Simulation summary

## FeRuTe2Se2 in Pm
r²SCAN+rVV10 results
bulk modulus: 120 GPa

## Rb2LaScSe4 in P2/m
r²SCAN+rVV10 results
hole mass (at 4° from a): 0.43 m_e
hole mass (along b): 0.85 m_e
hole mass (at 4° from the normal to the ab plane): 3.6 m_e

## BaCdSe2 in Pnma, gap: HSE06, wavelength: 2000, pitch: 900, height: 1000
Meep, on r²SCAN+rVV10 with the gap of HSE06 results
efficiency of a flat lens's zone at 2000 nm: 58.4 %

## RhZr3S6 in R-3
r²SCAN results
nearest neighbours (Rh–S): 2.47 Å
nearest neighbours (Zr–S): 2.55 Å

## Zr5TiZn6 in Cmmm
r²SCAN results
states at the Fermi level per eV per atom of its element (Zr 4d): 0.27
states at the Fermi level per eV per atom of its element (Ti 3d): 0.40
states at the Fermi level per eV per atom of its element (Zn 3d): 0.004

## TiNi4S4 in I-42m
GGA-PBEsol results
volume: 15.1 Å³ per atom

## FrCmPo2 in R-3m
r²SCAN+rVV10 results
electron density of states mass: 0.95 m_e
effective density of conduction states at 300 K: 2.3e+19 per cm³
distance to the next conduction band of its spin: 0.21 eV
hole mass: 0.59 m_e
hole density of states mass: 0.96 m_e
effective density of valence states at 300 K: 2.4e+19 per cm³

## ZrTiSi2 in Pmn2_1
PBEsol+DMFT results
largest lasting moment of a d shell in the paramagnet: 0.039 μB
largest instantaneous moment of a d shell: 1.631 μB
mass enhancement of the quasiparticles: 1.079

## OsSi2P4 in P21
r²SCAN results
calculated band gap: 1.25 eV

## VP4 in C2/c
r²SCAN results
states at the Fermi level per eV per atom of its element (V 3d): 0.65
states at the Fermi level per eV per atom of its element (P 3p): 0.11

## CuSn4S8 in F-43m
r²SCAN results
shear modulus: 27 GPa
Young's modulus: 69 GPa

## AuI in P42/ncm
MACE-MPA-0 (a learned potential that was trained on PBE), at its own relaxed structure and not DFT's results
energy of formation: -0.08 eV per atom
measured: formation enthalpy 0.2 kcal/mol (298 K)